Calculated properties

At the r²SCAN level, Y4MgAl12 (space group Im-3m, No. 229) shows a shortest Al–Al bond length of 2.71 Å, a d_NN(Mg–Al) of 2.80 Å and a d_NN(Y–Al) of 3.11 Å.

At the r2SCAN+rVV10 level, CaMn2Sb2 (space group P-3m1, No. 164) shows an electron density-of-states effective mass of 2.7 m_e, a conduction-band effective DOS at room temperature of 1.1e+20 per cm³, a CB1–CB2 separation within the CBM spin channel of 0.65 eV, an effective mass of holes of 0.41 m_e, a density of states effective mass of holes of 0.78 m_e and an effective density of states in the valence band at room temperature of 1.7e+19 per cm³.

According to r²SCAN, Ag6Mo10O33 (space group P-1, No. 2) has an elastic constant C44 of 9.1 GPa, an elastic constant C55 of 17.2 GPa, an elastic constant C66 of 15.2 GPa, an elastic constant C14 of 1.4 GPa, an elastic constant C15 of 4.2 GPa and an elastic constant C16 of 4.1 GPa.

According to r2SCAN+U, double perovskite barium nickel tungstate(110) surface (2 O termination above Ba2NiWO2, from the bulk band edges) has a surface electron affinity χ of 2.78 eV.